Computed values

Within r2SCAN, ordered Zr0.5Ti2.5O [Imm2] (remark: doubtful: the cells may differ in a second way, such as a distortion that only some of them made, so their differences needn't come from the stated change) is found to have a volume of the conventional unit cell of 228.4 Å³, a number of atoms in the cell of 16 and a volume per atom of 14.27 Å³.
Within PBEsol, BaSrTiNbO6 [F-43m] is found to have a unit cell volume of 508.8 Å³ and a number of formula units Z of 4.
Within r2SCAN, Na2Au [Pnma] is found to have a volume of the conventional unit cell (Z = 4) of 286.1 Å³.
CsUNbO6 [P21/c] was studied in r²SCAN+rVV10, where its unit-cell volume (36 atoms) equals 660.6 Å³.
Within PET-OMat-S (machine-learned potential), HfPb2GeO8 [Cmm2] is found to have a volume of the unit cell of 308.6 Å³ and a number of formula units Z of 2.
NbAuAl2 [P4/mmm] was studied in PBEsol, where its unit cell volume (Z = 1) equals 63.58 Å³.
Within PBEsol, NiTi2 [Fm-3m] is found to have a unit-cell volume of 192.4 Å³ and a number of atoms in the cell of 12.
Within r2SCAN, NaAuS4O14 [P2_1/c] is found to have a cell volume V (Z = 2) of 590.0 Å³.
Cu3Si3B2 [R-3] was studied in r2SCAN, where its volume of the unit cell (hexagonal axes, 144 atoms) equals 1902 Å³.
AuAgZn2In2 [P3m1] was studied in r2SCAN, where its unit cell volume equals 121.2 Å³, its number of formula units Z equals 1 and its volume per atom equals 20.20 Å³.
ordered GaSb0.5P0.5 [I-42d] was studied in r2SCAN, where its unit cell volume (16 atoms) equals 386.1 Å³ and its volume per atom equals 24.13 Å³.
Within r2SCAN, PbZnSe2 [Pmn21] is found to have a cell volume (Z = 2) of 227.7 Å³ and a volume per atom of 28.46 Å³.
Within PBE, full-Heusler Sr2AuBi is found to have a cell volume V (Z = 4) of 514.9 Å³.
CaPd5C3 [P-3m1] was studied in r2SCAN, where its unit-cell volume equals 270.4 Å³, its number of formula units Z equals 2 and its volume per atom equals 15.02 Å³.
BiSc6O12 [R-3] was studied in r2SCAN, where its cell volume (hexagonal axes) equals 671.5 Å³ and its number of atoms in the cell equals 57.
Within PBE+D3(BJ), PtPBr [P3m1] is found to have a unit cell volume of 63.02 Å³ and a number of formula units Z of 1.